First-principles data

a fit to the RPA's screening (on r2SCAN's bands) run on AgBiS2 in R-3m finished: screening parameter μ = 1.28 Å⁻¹